Computed values

* MgHg4S4Te [I-4m2]: MACE-MPA-0 (machine-learned potential) cell volume V 561.9 Å³, number of formula units Z 2, volume per atom 28.10 Å³
* AgSbS3 [Cmcm]: r2SCAN meta-GGA cell volume 445.7 Å³, number of atoms in the cell 20
* Th2Ga [I4/mcm]: r2SCAN meta-GGA unit cell volume (Z = 4) 332.6 Å³
* MgGa2Se3Te [C2]: HSE06 hybrid DFT cell volume (28 atoms) 766.9 Å³
* K3PdHg2 [Immm]: r2SCAN meta-GGA cell volume V (Z = 2) 442.1 Å³
* Au2Ag [P-3m1]: DFT (PBEsol) volume of the unit cell (Z = 1) 50.54 Å³
* NbCuAu3As3 [C2/m]: r²SCAN+rVV10 unit cell volume 2758 Å³, number of atoms in the cell 160
* InB5PSb5 [P3m1]: PET-OMat-S (machine-learned potential) unit cell volume (Z = 1) 237.6 Å³, volume per atom 19.80 Å³
* Sr2ZnPAs [Cmc21]: mBEEF unit cell volume (Z = 4) 534.8 Å³
* Hf3Se2 [I4/mmm]: r²SCAN+D3(BJ) unit cell volume 210.2 Å³, number of atoms in the cell 10
* ZrTi2C [P3m1]: r2SCAN meta-GGA unit cell volume 1260 Å³, number of atoms in the cell 80
* KLi2PS4 [I-42m]: r2SCAN meta-GGA volume of the conventional unit cell 342.9 Å³, number of formula units Z 2